Simulation summary

Task: estimate the r2SCAN with spin–orbit coupling result for Pt₅Pd₂Cr in I4/mmm, no. 139.
Answer: orbital moments (spins along [110], Cr) 0.123 μB and orbital moments (spins along c, Cr) 0.098 μB

Task: estimate the r2SCAN+U result for a neutral V vacancy in LuV2O6 in P-1.
Answer: change of the net moment by a vacancy 1 μB

Task: estimate the r2SCAN+rVV10 result for ZrTlKTe₃ in P2₁/m, no. 11.
Answer: calculated band gap 0.4 eV

Task: estimate the MACE-MPA-0+D3(BJ) (machine-learned potential) result for Ca₂NaSbO in P4/mmm, no. 123.
Answer: formation energy -1.8 eV/atom

Task: estimate the r2SCAN result for SnNi₂Nb₂ in Cmmm, no. 65.
Answer: field gradient Vzz (Nb) -5.42 ×10²¹ V/m², field gradient's asymmetry (Nb) 0.04, quadrupole coupling size (Nb) 42.0 MHz, highest NQR line (Nb) 6.99 MHz, field gradient Vzz (Ni) -3.38 ×10²¹ V/m² and field gradient's asymmetry (Ni) 0.86

Task: estimate the r2SCAN result for Au₉Pd₃La in C2/m, no. 12.
Answer: states at Fermi level with spin-orbit coupling 0.30 per eV per atom

Task: estimate the r2SCAN+rVV10 result for InWSnZnOx glass (In:W:Sn:Zn = 49:19:18:14) (remark: a learned potential made the glass).
Answer: Cahill-Pohl minimum thermal conductivity at 300 K 0.84 W/(m K), Cahill-Pohl minimum thermal conductivity at high temperature 0.92 W/(m K), longitudinal speed of sound 4.58 km/s and transverse speed of sound 2.32 km/s

Task: estimate the r2SCAN result for SnZnMgF₆ in P312, no. 149.
Answer: nearest neighbours (Mg–F) 1.99 Å, nearest neighbours (Zn–F) 2.03 Å and nearest neighbours (Sn–F) 2.42 Å

Task: estimate the r2SCAN result for the (10-10) surface of La3CoInS7 in P63 (ending in S over S and La).
Answer: calculated gap at face 0.80 eV

Q: What does r2SCAN give for B19 IrW?
A: The resistivity at 300 K (a) is 12 μΩ cm, the resistivity at 300 K (b) is 12 μΩ cm and the resistivity at 300 K (c) is 12 μΩ cm.

Task: estimate the r2SCAN result for Pd5Pt4Ag in P4/mmm.
Answer: density 15.5 g/cm³

Task: estimate the HSE06 result for a C vacancy defect in Y₄C₇ in P2₁/c, no. 14 (Wyck. 4e, frac. coords [0.21, 0.12, 0.95]).
Answer: transition level above valence band (+3/+2) 0.28 eV and transition level below conduction band (+3/+2) 0.90 eV

Task: estimate the r2SCAN result for PuK₂Si₂O₆ in R-3m, no. 166.
Answer: electron mass (in the ab plane) 37 m_e and electron mass (along c) 31 m_e

Q: What does r2SCAN+rVV10 give for Bi₃La₂Ca in Immm, no. 71?
A: The formation energy is -1.1 eV/atom.

Task: estimate the HSE06+D3(BJ) result for SnCdS₃ in R-3, no. 148 (lattice fixed to that of ZnSnS₃) (remark: without LO-TO splitting).
Answer: highest zone-center phonon 393 cm-1

Q: What does HSE06 give for triclinic WO₃ in P-1, no. 2?
A: The electronic permittivity is 4.88, the refractive index is 2.21, the birefringence is 0.224, the reflectance below the gap is 0.142 and the electronic polarisability is 7.21 Å³ per formula unit.
In the lab, WO3 (P21/c) shows an electronic permittivity of 5 (300 K), a refractive index of 2.3 and a size of the birefringence of 0.42 (single crystal, 298 K, maximum birefringence, modified Chaulnes method).

Task: estimate the r2SCAN result for Sc4Ni3Cu2 in C2/m.
Answer: mean Bader basin volume (Sc) 11.3 Å³, mean Bader basin volume (Ni) 19.5 Å³ and mean Bader basin volume (Cu) 18.8 Å³

Q: What does r2SCAN give for the complex formed by Ga substituting for Ge and Ga substituting for Ge in rutile GeO₂ in P4₂/mnm, no. 136?
A: The transition level above valence band (-1/-2) is 0.27 eV.

Task: estimate the r2SCAN with spin–orbit coupling result for In₂O₃ in R-3, no. 148.
Answer: valence spin splitting 0.00 meV, valence spin splitting coefficient α 0.00 eV Å, conduction spin splitting 0.00 meV and conduction spin splitting coefficient α 0.00 eV Å

Task: estimate the r2SCAN+rVV10 result for HfIn₂I₄Br₂ in C2/m, no. 12.
Answer: calculated least direct gap with spin-orbit coupling 2.24 eV

Q: What does PBEsol give for Fe₆MoTi₅ in Immm, no. 71 (ε_[100] = +2.4%, uniaxial)?
A: The longest distance from Fe to its first shell of neighbours is 2.569 Å and the mean transverse strain is -0.764 %.

Task: estimate the r2SCAN result for CuLa₃Ge in C2/m, no. 12.
Answer: plasma frequency 1.91 eV, rms Fermi velocity 2.37 ×10⁵ m/s, resistivity times mean free path 34.2 ×10⁻¹⁶ Ω m², lowest plasma frequency 1.59 eV, highest plasma frequency 2.39 eV and resistivity times mean free path along best axis 23.8 ×10⁻¹⁶ Ω m²

Task: estimate the r2SCAN result for KCmO₂ in R-3m, no. 166.
Answer: electron mass (in the ab plane) 0.40 m_e and electron mass (along c) 0.46 m_e

Task: estimate the r2SCAN result for Au₄Pd₃Y in Immm, no. 71.
Answer: electrons per atom (filled shells, Y 4d) 2.0, band centre from the Fermi level (filled shells, Y 4d) -3.23 eV, electrons per atom (filled shells, Pd 4d) 9.4, band centre from the Fermi level (filled shells, Pd 4d) -2.61 eV, electrons per atom (filled shells, Au 5d) 9.7 and band centre from the Fermi level (filled shells, Au 5d) -4.29 eV

Q: What does r2SCAN with HSE06 band edges give for a Cs vacancy defect in NbCsB₂O₆ in Pmn2₁, no. 31 (in the growth regime where the defect forms most readily) (remark: further charges may be stable)?
A: The formation energy with Fermi level in mid gap is 0.94 eV.

Task: estimate the r2SCAN with HSE06 band edges result for the V₂C/InAlAs₂(001) interface (remark: this method failed its lab check).
Answer: electron barrier 0.45 eV and hole barrier 0.91 eV

Task: estimate the r2SCAN result for a cubic Al₃Ti(111) slab.
Answer: surface energy 1.1 J/m2

Task: estimate the r2SCAN result for Ti5Co4Au in P4/mmm.
Answer: permittivity at 633 nm (ε1) 7.0 and permittivity at 633 nm (ε2) 16

Task: estimate the r2SCAN result for Al₄Au₃CuCa₂ in P-4m2, no. 115.
Answer: formation energy -0.6 eV/atom

Q: What does r2SCAN give for YBi(PO4)2 in I-4m2?
A: The bulk modulus is 138 GPa.

Task: estimate the r2SCAN result for PbRaTeO₆ in P312, no. 149.
Answer: formation energy -1.6 eV/atom

Q: What does r2SCAN+rVV10 give for Pt(111) grown on La₂O₂Se(0001), fit 3?
A: The shortest distance across is 2.10 Å and the interface dipole is 1.95 eV.